Calculated properties

Crystal & Symmetry & Functional & Result \\
\hline
Al2GaSbAs2 & #22 & PBE & cell volume 618.5 Å³; number of formula units Z 4; volume per atom 25.77 Å³ \\
IrCu4Al5 intermetallic & #12 & HSE06 & unit cell volume 284.7 Å³; number of formula units Z 2 \\
ordered Ge0.25Sn0.75O2 & #65 & PBE & volume of the unit cell (24 atoms) 284.9 Å³ \\
AgCs2SbBr6 double perovskite & #225 & LDA & conventional cell volume 1305 Å³; number of formula units Z 4 \\
Si3Ge2Sn & #119 & GFN1-xTB (tight binding) & conventional cell volume 288.9 Å³; number of formula units Z 2; volume per atom 24.07 Å³ \\
HfGe2SiO8 & #65 & MACE-MPA-0+D3(BJ) (machine-learned potential) & conventional cell volume 234.4 Å³; number of formula units Z 2 \\
NiFeF6 (nickel iron fluoride) & #123 & r²SCAN+U & conventional cell volume (8 atoms) 109.1 Å³ \\
CaTaN2 (calcium tantalum nitride) & #129 & r²SCAN & cell volume (Z = 2) 118.9 Å³ \\
Hf3TaSe8 (hafnium tantalum selenide) & #10 & rev-vdW-DF2 & volume of the conventional unit cell (12 atoms) 289.1 Å³ \\
Sr2Pd2Ag intermetallic & #15 & HSE06 & volume of the conventional unit cell 499.0 Å³; number of formula units Z 4; volume per atom 24.95 Å³ \\
Hf2Mo3Ge4 (hafnium molybdenum germanide) & #14 & PET-OMAD-S (machine-learned potential) & cell volume 290.9 Å³; number of formula units Z 2 \\
MoNb6In intermetallic & #200 & SOGGA11 & unit cell volume (Z = 1) 145.0 Å³ \\
PdV2O6 (palladium vanadium oxide) & #15 & r²SCAN & volume of the unit cell 501.1 Å³; number of atoms in the cell 36 \\
ordered Hf0.5Zr0.5GeO4 & #119 & r²SCAN+rVV10 & cell volume V (24 atoms) 280.8 Å³ \\
Cs2Co2Cl7 & C2/m & r²SCAN+U+rVV10 & cell volume 670.1 Å³; number of formula units Z 2 \\
Hf3ZrC4 (hafnium zirconium carbide) & #221 & r²SCAN & unit cell volume 101.0 Å³; number of formula units Z 1; volume per atom 12.63 Å³ \\
NbGa2 intermetallic & #191 & PET-MAD-S 1.6 (machine-learned potential) & volume of the conventional unit cell (3 atoms) 47.51 Å³ \\
Y2GeTe7 & #65 & optB86b-vdW & unit-cell volume 590.2 Å³; number of formula units Z 2 \\
glaserite-type Cs1.5Na0.5MoO4 & - & r²SCAN & conventional cell volume 286.6 Å³; number of atoms in the cell 14; volume per atom 20.47 Å³ \\
YGe3N5 & #19 & r²SCAN & conventional cell volume 461.2 Å³; number of atoms in the cell 36 \\
Ba2Co5Ge4 (barium cobalt germanide) & #12 & PBEsol & unit cell volume (22 atoms) 401.9 Å³ \\
Y3CuAg2Mg3 intermetallic & #38 & PBEsol & conventional cell volume (Z = 2) 395.1 Å³; volume per atom 21.95 Å³ \\
YSc2AlN4 (yttrium scandium aluminum nitride) & #65 & r²SCAN & unit cell volume 183.2 Å³; number of formula units Z 2 \\
ZrSrP2O8 & #164 & HSE06 & unit cell volume 169.8 Å³; number of formula units Z 1 \\